DFT (r2SCAN) run on Ca2Au3ZnSi4 in P-4m2 finished: maximum ρλ over the transport axes = 29.3 ×10⁻¹⁶ Ω m²
r2SCAN+rVV10+SOC run on TaW2Ti in C2/m finished: DOS within ~0.2 eV of EF = 1.045 states/eV per atom, mean magnitude of the group velocity on the Fermi surface = 4.424 10⁵ m/s
r2SCAN shifted to the HSE06 gap run on HgVTeO6 in C2/c finished: optical absorption edge at 1 μm⁻¹ (direct transitions only) = 2.99 eV, calculated absorption onset relative to the band gap = 0.09 eV, optical absorption edge at 10 μm⁻¹ (direct transitions only) = 3.53 eV, linear absorption coefficient (direct transitions, 589 nm) = 0.00 per μm, ideal solar cell efficiency for a 0.5 μm thick absorber with direct absorption only = 4.1 %
r2SCAN+rVV10 run on Cd(NH2)I in Pmma finished: E_above_hull = 11 meV per atom, E_coh per atom = 2.90 eV atom⁻¹, mass density = 4.60 g/cm3, formation energy per atom including spin-orbit coupling = -0.445 eV atom⁻¹
DFT (r2SCAN) run on Y2Cu2Al in P4/mbm finished: unscreened Drude ħω_p = 4.12 eV, minimum unscreened plasma energy over polarizations = 3.68 eV, lowest plasmon frequency = 13.39 eV, −ε′/ε″ (633 nm) = 0.31, solar absorptance of an opaque sample = 39 %, daylight transmittance of a 10 nm film = 31 %
r2SCAN + spin-orbit coupling run on ordered CdTe0.2Se0.8 in P3m1 (remark: The undoped crystal's own electrons and holes change the coefficient by 10 μV/K or more up to 10¹⁹ per cm³ at 600 K and up to 10¹⁹ at 900 K, and the second set's often at heavier doping and lower temperature too. Those values, of which some even have their sign reversed, hang on the gap, and on giving electrons and holes the same relaxation time. r2SCAN usually makes a gap too narrow. HSE06 gives these bands a gap of 0.58 eV) finished: Sa (undoped, 300 K) = -149 μV/K, Sa (undoped, 600 K) = -103 μV/K, Sa (undoped, 900 K) = -92 μV/K
DFT (PBEsol) run on BaTa2O6 (barium metatantalate) in C2/m finished: directionally averaged hole effective mass (harmonic mean) = 1.256 mₑ, GH = 44.35 GPa, VRH Young's modulus = 114.8 GPa, Poisson's ratio (Voigt–Reuss–Hill average) = 0.294, vL (polycrystal) = 4.631 km/s
DFT (r2SCAN) run on LiBa2TcN4 in P21/m finished: hole effective mass along [101] = 3.2 mₑ, hole eff. mass (b direction) = 3.6 mₑ, hole effective mass along a direction 8° from [10−1] = 26 mₑ
HSE06 + spin-orbit coupling run on TlH5P2O8 in C2/c, electrons finished: S (300 K, doping 1e+18 cm⁻³) = -611 μV/K, S (300 K, doping 1e+19 cm⁻³) = -414 μV/K, S (300 K, doping 1e+20 cm⁻³) = -231 μV/K, S (300 K, doping 1e+21 cm⁻³) = -92 μV/K
DFT (r2SCAN) run on In5NAs3Sb in Cm finished: formation energy = -0.20 eV atom⁻¹
r2SCAN + spin-orbit coupling run on ordered Mg0.125Zn0.875O in P3m1, electrons finished: S (600 K, doping 1e+18 cm⁻³) = -396 μV/K, S (600 K, doping 1e+19 cm⁻³) = -207 μV/K, S (600 K, doping 1e+20 cm⁻³) = -69 μV/K
r2SCAN + spin-orbit coupling run on GeAs2 (germanium diarsenide) in Pbam finished: VB spin splitting = 0.00 meV, valence-band linear Rashba/Dresselhaus spin-splitting coefficient = 0.00 eV Å, SOC-induced conduction-band spin splitting = 0.00 meV, spin-splitting strength α in the conduction band = 0.00 eV Å